Computed values

crystal & symmetry & theory & volume of the conventional unit cell (4 atoms) [Å³] \\
\hline
TaNbCN & Pmm2 & PBE & 45.37 \\